alpha-Al2O3 (space group R-3c), C on Al's site next to a vacancy of O
functional: DFT (r2SCAN)
remark: C_Al–v_O(-1) can rearrange into a lower defect; C_Al–v_O can rearrange into a lower defect
binding energy for (C_Al–V_O)^{-1} from C_Al^{-1} + V_O^{0} (isolated defects minus complex): 2.88 eV

zinc blende CdTe (space group F-43m), Cl_Te-H_i pair
functional: hybrid DFT (HSE06)
binding energy for (Cl_Te–H_i)^{+2} from Cl_Te^{+1} + H_i^{+1} (isolated defects minus complex): -0.30 eV
binding energy for (Cl_Te–H_i)^{0} from Cl_Te^{+1} + H_i^{-1} (isolated defects minus complex): 1.16 eV

zircon-type O4SiZr, Al_Si-F_O pair
functional: hybrid DFT (HSE06)
remark: the host may rearrange around F_O(-1)
binding energy for Fermi level at the host's own trapped electron's level (isolated defects minus complex): -0.61 eV

2H-WS2 (space group P63/mmc), vacancy of S next to a vacancy of W
functional: hybrid DFT (HSE06)
remark: v_W(-3) may not be converged
binding energy for n-type limit, EF = Ec (isolated defects minus complex): 1.50 eV